| formula | system | method | remark | result | expt. |
|---|---|---|---|---|---|
| LaZn4/AlN(0001) contact | - | r2SCAN with HSE06 band edges | this method failed its lab check | electron barrier 2.22 eV; hole barrier 3.39 eV | - |
| Nb3Ga2 on InAlAs2(001) | - | r2SCAN with HSE06 band edges | this method failed its lab check | electron barrier 0.72 eV; hole barrier 0.64 eV | - |
| HfRh3 on InP(001) | - | r2SCAN with HSE06 band edges | this method failed its lab check | electron barrier 0.46 eV; hole barrier 0.88 eV | - |
| TaB2(10-12)/CdF2(111), lattice match 3 | - | r2SCAN+rVV10 with HSE06 band edges | this method failed a lab check: a barrier's change between two metals on one substrate | electron barrier 0.0452 eV; hole barrier 5.18 eV | - |
| PaAs(100)/SnSe(010) [Cmcm] | - | r2SCAN+rVV10 with HSE06 band edges | this method failed a lab check: a barrier's change between two metals on one substrate | electron barrier -0.245 eV; hole barrier 0.735 eV | - |
| Y/GaSb(110) contact | - | r2SCAN with HSE06 band edges | this method failed a lab check: a barrier's change between two contacts on one III–V crystal; this method failed a lab check: a barrier's change between two nitrides or other such compounds on Si or Ge | electron barrier 0.22 eV; hole barrier 0.32 eV | - |
| PdSn/BeTe(001) contact | - | r2SCAN with HSE06 band edges | this method failed its lab check | electron barrier 1.80 eV; hole barrier 0.61 eV | - |
| ZrGe2(010)/Bi2TeO5(100) | - | r2SCAN+rVV10 with HSE06 band edges | this method failed a lab check: a barrier's change between two metals on one substrate | electron barrier 0.24 eV; hole barrier 2.84 eV | - |
| Fe(110)/Ba4As2O(001) | - | r2SCAN+rVV10 with HSE06 band edges | this method failed a lab check: a barrier's change between two metals on one substrate | electron barrier -0.10 eV; hole barrier 1.23 eV | - |
| La2Ni3/InP(110) contact | - | r2SCAN with HSE06 band edges | this method failed its lab check | electron barrier 0.36 eV; hole barrier 0.98 eV | - |
| ScCo/AlN(10-10) contact | - | r2SCAN with HSE06 band edges | this method failed its lab check | electron barrier 2.20 eV; hole barrier 3.41 eV | - |
| HfOs/AlGaAs2(001) contact | - | r2SCAN with HSE06 band edges | this method failed its lab check | electron barrier 0.85 eV; hole barrier 0.89 eV | - |
| Dy(10-10)/TlAlF4(001) | - | r2SCAN+rVV10 with HSE06 band edges | this method failed a lab check: a barrier's change between two metals on one substrate; 4f levels left out | electron barrier 0.41 eV; hole barrier 4.86 eV | - |
| P6222 NbGe2(10-10) on Pnma LaYO3(100) | - | r2SCAN+rVV10 with HSE06 band edges | this method failed a lab check: a barrier's change between two metals on one substrate | electron barrier 2.52 eV; hole barrier 3.84 eV | - |
| Ta5Si3(110)/trigonal SiO2(01-11), lattice match 2 | - | r2SCAN+rVV10 with HSE06 band edges | this method failed a lab check: a barrier's change between two metals on one substrate | electron barrier 3.16 eV; hole barrier 4.70 eV | - |
| α-FeSi2/AlAs(001) contact | - | r2SCAN with HSE06 band edges | this method failed a lab check: a barrier's change between two contacts on one III–V crystal; this method failed a lab check: a barrier's change between two nitrides or other such compounds on Si or Ge | electron barrier 0.87 eV; hole barrier 1.13 eV | - |
| Al(111) on Al2O3(11−20) (corundum structure) | - | r2SCAN+rVV10 with HSE06 band edges | - | electron barrier 2.72 eV | Al on Al2O3: Schottky barrier for electrons 1.49 eV (film, lower-barrier interface of thin Al-Al2O3-Al sandwich, corrected for Schottky lowering, internal photoemission) |
| CuSe2(010)/Cu2ZnGeSe4(103) | - | r2SCAN+rVV10 with HSE06 band edges | this method failed a lab check: a barrier's change between two metals on one substrate | electron barrier 0.40 eV; hole barrier 0.39 eV | - |
| Ti(10-11)/AlInP2(100) [zincblende (110)] | - | r2SCAN+rVV10 with HSE06 band edges | this method failed a lab check: a barrier's change between two metals on one substrate | electron barrier 1.31 eV; hole barrier 0.88 eV | - |
| Pd2Ge/AlGaN2(000-1) contact | - | r2SCAN with HSE06 band edges | this method failed its lab check | electron barrier 2.90 eV; hole barrier 1.28 eV | - |
| O as an interstitial at the interface of WSi2(110) on Si(001) | 1.12×10¹⁴ per cm² | r2SCAN meta-GGA | another sort of site lies lower; an idealized interface; this method failed its lab check | electron barrier 0.61 eV; hole barrier 0.17 eV | - |
| amorphous BeO on GaN | - | r2SCAN with hybrid band edges | a learned potential made the glass; this method failed a lab check: barrier for electrons | electron barrier 3.13 eV | - |
| single-layer SnSe/Ru(10-11) interface | - | r2SCAN+rVV10 with HSE06 band edges | the sheet didn't stay whole; this method failed a lab check: a barrier's change between two contacts, against spectra | electron barrier 0.608 eV; hole barrier 0.937 eV | - |
| Hf5Si3/Si(110) contact, with Sr segregation | - | r2SCAN with HSE06 band edges | this method failed its lab check | electron barrier 0.68 eV; hole barrier 0.44 eV | - |